With r²SCAN+U, we obtain for CuPtTeO6 (C2/c, No. 15) an E above hull of 23 meV/atom, a density ρ of 7.90 g/cm³ and a spin-orbit-corrected formation energy per atom of -0.904 eV per atom.
Calculations on Ca4PBr5 (C2/m) with r²SCAN+rVV10 yield an E above hull of 3 meV/atom, a cohesive energy of 4.11 eV per atom and a density ρ of 3.28 g/cm³.
With r2SCAN, we obtain for Hf7ZrO16 (P-1) an E above hull of 0.0 meV/atom, a cohesive energy of 7.78 eV per atom, a density ρ of 9.55 g/cm³, a spin-orbit-corrected formation energy per atom of -3.790 eV per atom and a binding energy per atom relative to free atoms (SOC included) of 7.67 eV per atom.
Calculations on KLiNpBr6 (P-31c, No. 163) with r²SCAN+U yield an E above hull of 12 meV/atom and a density ρ of 3.99 g/cm³.